First-principles data

With r²SCAN, we obtain for hexagonal LaAuAl (space group P-6m2) a volume of 24 Å³ per atom.

Calculations on Fm-3m PbS(100)/Amm2 BaTiO3(100) with r2SCAN+rVV10 with HSE06 band edges yield a valence offset (film less substrate) of 2.81 eV.

Calculations on tetragonal PdB2O4 (space group I-42d) with r2SCAN shifted to the HSE06 gap yield a refractive index at 589 nm (across c) of 2.00 and a refractive index at 589 nm (along c) of 1.94.

Calculations on Co_{Zr}× in monoclinic ScZrCoSi2 (space group C2/m) (30-atom simulation cell, with respect to the elemental phases) with PBEsol yield a formation energy of 2.9 eV.

With MACE-MPA-0 (machine-learned potential), we obtain for tetragonal ZnHg4S4Te (space group I-4) an elastic constant C44 of 21.42 GPa, a Poisson's ratio (Hill average) of 0.349, a longitudinal speed of sound in a polycrystal of 2.967 km/s, a transverse speed of sound in a polycrystal of 1.430 km/s and an elastic Debye temperature of 159.2 K.

With MACE-MPA-0+D3(BJ) (machine-learned potential), we obtain for monoclinic ZrSe2Br2 (space group C2/m) ((001) in-plane biaxial strain of -2.4%) a lowest optical phonon at the zone centre (negative if imaginary) of 59.02 cm⁻¹.

With r²SCAN, we obtain for cubic Ga7AlSb8 (space group F-43m) a band gap's slope at 300 K of -0.33 meV/K, a band gap's zero point shift of -45 meV, a band gap's shift at 300 K of -113 meV, a band gap's change from 0 to 300 K of -68 meV and a mean electronic permittivity of 14.40.

With r2SCAN+D3(BJ), we obtain for trigonal Cd2HgSeTe2 (space group P3m1) a theoretical gap between filled and empty levels of 0.184 eV.

With DD-RSH-CAM, we obtain for Al_{Ge} in rutile germanium(IV) oxide (remark: further charges may be stable) a zero phonon line (electron capture at charge 0) of 3.71 eV, a relaxation energy (electron capture at charge 0) of 1.56 eV, a mean phonon energy (electron capture at charge 0) of 63 meV, a lower bound on the Huang Rhys factor (electron capture at charge 0) of 24.7, a classical barrier to nonradiative capture (electron capture at charge 0) of 0.74 eV and an emission peak if radiative (electron capture at charge 0) of 2.15 eV.

Calculations on hexagonal Ag9InSn2 (space group P-6m2) ((0001) in-plane biaxial strain of -1.5%) with PBEsol yield a volume of 18 Å³ per atom.

With r²SCAN, we obtain for orthorhombic LaSb3O9 (space group Cmcm) (evaluated at temperature T = 300 K) a lattice thermal conductivity within one 100 nm grain (a) of 5.8 W/(m K), a lattice thermal conductivity within one 100 nm grain (b) of 4.5 W/(m K) and a lattice thermal conductivity within one 100 nm grain (c) of 3.8 W/(m K).

Calculations on P63mc InN(10-10) on P212121 BaSiO3(001) with r2SCAN+rVV10 with HSE06 band edges yield a valence offset (film less substrate) of 2.12 eV and a conduction offset (film less substrate) of -3.65 eV.